DFT results

Task: estimate the r2SCAN+rVV10 with HSE06 band edges result for InSe(0001) (P-6m2) contacted by fcc Al(110) (remark: this method failed a lab check: a barrier's change between two metals on one substrate).
Answer: n-type Schottky barrier -0.26 eV and p-type Schottky barrier 1.36 eV

Task: estimate the r2SCAN+rVV10 with HSE06 band edges result for cubic SiGe(110) contacted by hexagonal Mg(0001) (remark: this method failed a lab check: a barrier's change between two metals on one substrate).
Answer: n-type Schottky barrier 0.623 eV and p-type Schottky barrier 0.385 eV

Q: What does r2SCAN+rVV10 with HSE06 band edges give for the Au(111)–monolayer PdS2 interface (remark: this method failed a lab check: a barrier's change between two contacts, against spectra)?
A: The n-type Schottky barrier is 0.580 eV and the p-type Schottky barrier is 1.66 eV.

Q: What does r2SCAN+rVV10 with HSE06 band edges give for orthorhombic AlGaN2(010) [wurtzite (10-10)] contacted by hexagonal Tm(0001) (remark: this method failed a lab check: a barrier's change between two metals on one substrate; 4f levels left out)?
A: The n-type Schottky barrier is 1.29 eV and the p-type Schottky barrier is 3.10 eV.

Task: estimate the r2SCAN+rVV10 with HSE06 band edges result for monoclinic BiVO4(110) contacted by hexagonal Ti(0001) (remark: this method failed a lab check: a barrier's change between two metals on one substrate).
Answer: n-type Schottky barrier 0.213 eV and p-type Schottky barrier 2.93 eV

Task: estimate the r2SCAN+rVV10 with HSE06 band edges result for monoclinic Te2O5(10-1) contacted by CsCl-type SmRh(110), fit 3 (remark: this method failed a lab check: a barrier's change between two metals on one substrate; 4f levels left out).
Answer: n-type Schottky barrier 0.192 eV and p-type Schottky barrier 3.14 eV

Task: estimate the r2SCAN+rVV10 with HSE06 band edges result for cubic Bi4Si3O12(110) contacted by TaN(10-10) (P-6m2) (remark: this method failed a lab check: a barrier's change between two metals on one substrate).
Answer: n-type Schottky barrier 1.69 eV and p-type Schottky barrier 3.14 eV

Q: What does r2SCAN+rVV10 with HSE06 band edges give for Fm-3m Al(100) on I4/mmm Sr2ZnN2(001) (remark: this method failed a lab check: a barrier's change between two metals on one substrate)?
A: The n-type Schottky barrier is 1.20 eV and the p-type Schottky barrier is 0.421 eV.

Task: estimate the r2SCAN with HSE06 band edges result for the interface between TiNi3 and c-BN(001) (remark: this method failed its lab check).
Answer: n-type Schottky barrier 3.62 eV and p-type Schottky barrier 2.16 eV

Q: What does r2SCAN+rVV10 with HSE06 band edges give for orthorhombic AlInN2(010) [wurtzite (10-10)] contacted by orthorhombic ScGe(010) (remark: this method failed a lab check: a barrier's change between two metals on one substrate)?
A: The n-type Schottky barrier is 0.52 eV and the p-type Schottky barrier is 2.00 eV.

Q: What does r2SCAN+rVV10 with HSE06 band edges give for the Sb(0001)–monolayer HfSe2 interface (remark: this method failed a lab check: a barrier's change between two contacts, against spectra)?
A: The n-type Schottky barrier is 0.209 eV and the p-type Schottky barrier is 0.927 eV.

Q: What does r2SCAN+rVV10 with HSE06 band edges give for orthorhombic AlGaN2(100) [wurtzite (11-20)] contacted by orthorhombic Hf3AlN(001) (remark: this method failed a lab check: a barrier's change between two metals on one substrate)?
A: The n-type Schottky barrier is 1.30 eV and the p-type Schottky barrier is 3.09 eV.

Q: What does r2SCAN+rVV10 with HSE06 band edges give for SiO2(101) (P41212) contacted by hexagonal Re(0001) (remark: this method failed a lab check: a barrier's change between two metals on one substrate)?
A: The n-type Schottky barrier is 2.90 eV and the p-type Schottky barrier is 4.66 eV.

Task: estimate the r2SCAN with HSE06 band edges result for the interface between HfB2 and CdTe(110) (remark: this method failed a lab check: a barrier's change between two contacts on one III–V crystal; this method failed a lab check: a barrier's change between two nitrides or other such compounds on Si or Ge).
Answer: n-type Schottky barrier -0.16 eV and p-type Schottky barrier 1.40 eV

Task: estimate the r2SCAN+rVV10 with HSE06 band edges result for trigonal ZrSe2(0001) contacted by CsCl-type NdHg(110) (remark: this method failed a lab check: a barrier's change between two metals on one substrate; 4f levels left out).
Answer: n-type Schottky barrier 0.136 eV and p-type Schottky barrier 0.710 eV

Task: estimate the r2SCAN+rVV10 with HSE06 band edges result for the La(111)/Hf-terminated SrHfO3(010) interface.
Answer: n-type Schottky barrier 1.16 eV

Q: What does r2SCAN+rVV10 with HSE06 band edges give for the NbS2–monolayer GaSe interface (remark: this method failed a lab check: a barrier's change between two contacts, against spectra)?
A: The n-type Schottky barrier is 2.432 eV and the p-type Schottky barrier is 0.556 eV.

Q: What does r2SCAN with HSE06 band edges give for the interface between Zr5Ge3 and GaP(001) (remark: this method failed its lab check)?
A: The n-type Schottky barrier is 1.13 eV and the p-type Schottky barrier is 1.11 eV.

Q: What does r2SCAN+rVV10 with HSE06 band edges give for monoclinic SrAl4O7(001) contacted by fcc Pt(110) (remark: this method failed a lab check: a barrier's change between two metals on one substrate)?
A: The n-type Schottky barrier is 3.06 eV and the p-type Schottky barrier is 2.54 eV.

Q: What does r2SCAN with HSE06 band edges give for Zr5Si3 on Si(110), with segregated Pd (remark: this method failed its lab check)?
A: The n-type Schottky barrier is 0.62 eV and the p-type Schottky barrier is 0.50 eV.

Task: estimate the r2SCAN+rVV10 with HSE06 band edges result for rhombohedral LiTaO3(11-20) contacted by α2-Ti3Al(10-10) (remark: this method failed a lab check: a barrier's change between two metals on one substrate).
Answer: n-type Schottky barrier 0.69 eV and p-type Schottky barrier 4.55 eV

Task: estimate the r2SCAN+rVV10 with HSE06 band edges result for ε-GaSe(0001) contacted by orthorhombic CaAg(001) (remark: this method failed a lab check: a barrier's change between two metals on one substrate).
Answer: n-type Schottky barrier 0.22 eV and p-type Schottky barrier 1.56 eV

Task: estimate the r2SCAN+rVV10 with HSE06 band edges result for cubic CoAl2O4(110) contacted by cubic SrHg(110) (remark: this method failed a lab check: a barrier's change between two metals on one substrate).
Answer: n-type Schottky barrier 2.34 eV and p-type Schottky barrier 2.75 eV

Task: estimate the r2SCAN+rVV10 with HSE06 band edges result for P-6m2 WN(10-12) on P63cm YInO3(10-10) (remark: this method failed a lab check: a barrier's change between two metals on one substrate).
Answer: n-type Schottky barrier 0.07 eV and p-type Schottky barrier 3.51 eV

Q: What does r2SCAN with HSE06 band edges give for YIr2 on CdZnTe2(110) (remark: this method failed its lab check)?
A: The n-type Schottky barrier is 0.20 eV and the p-type Schottky barrier is 1.28 eV.

Task: estimate the r2SCAN+rVV10 with HSE06 band edges result for cubic KCl(100) contacted by B2 HoRh(110) (remark: this method failed a lab check: a barrier's change between two metals on one substrate; 4f levels left out).
Answer: n-type Schottky barrier 1.03 eV and p-type Schottky barrier 5.57 eV

Task: estimate the r2SCAN+rVV10 with HSE06 band edges result for cubic PbTiO3(100) contacted by Heusler Co2FeGa(100) (remark: this method failed a lab check: a barrier's change between two metals on one substrate).
Answer: n-type Schottky barrier 0.43 eV and p-type Schottky barrier 2.28 eV

Task: estimate the r2SCAN+rVV10 with HSE06 band edges result for cubic TiNiSn(100) contacted by B2 PrMg(100) (remark: this method failed a lab check: a barrier's change between two metals on one substrate; 4f levels left out).
Answer: n-type Schottky barrier -0.01 eV and p-type Schottky barrier 0.61 eV

Q: What does r2SCAN+rVV10 with HSE06 band edges give for the W(111)–monolayer InSe interface (remark: the sheet didn't stay whole; this method failed a lab check: a barrier's change between two contacts, against spectra)?
A: The n-type Schottky barrier is 0.949 eV and the p-type Schottky barrier is 1.46 eV.

Task: estimate the r2SCAN+rVV10 with HSE06 band edges result for the Cu(001)/β-silicon nitride-structured Si3N4(10−10) interface.
Answer: n-type Schottky barrier 3.40 eV

Task: estimate the r2SCAN with HSE06 band edges result for Zr2Si on Ge(110).
Answer: n-type Schottky barrier 0.562 eV and p-type Schottky barrier 0.0905 eV

Task: estimate the r2SCAN+rVV10 with HSE06 band edges result for tetragonal Cu2ZnGeS4(001) contacted by C15 NdPt2(100) (remark: this method failed a lab check: a barrier's change between two metals on one substrate; 4f levels left out).
Answer: n-type Schottky barrier 0.33 eV and p-type Schottky barrier 1.33 eV